First-principles data

Ca2(PO4)Cl (Pbcm); DFT (r2SCAN); effective electron mass in the a direction: 0.54 m0; b-axis electron effective mass: 0.54 m0; effective mass of electrons along the crystallographic c axis: 0.66 m0
tetragonal ditantalum silicide (I4/mcm, #140), (100)-oriented surface, top layer a half-occupied layer of Ta, then Ta; DFT (r2SCAN); work function φ: 4.08 eV
FeAl3Si2 (Pbcn); DFT (r2SCAN); formation energy per atom: -0.15 eV/atom
Bi2NiGeO6 (R3), at 300 K; r2SCAN+U; upper cut-off frequency enclosing 50% of the integrated spectral thermal conductivity κ(ω) for 100 nm grains: 55 cm^-1; upper cut-off frequency enclosing 90% of the integrated spectral thermal conductivity κ(ω) for 100 nm grains: 191 cm^-1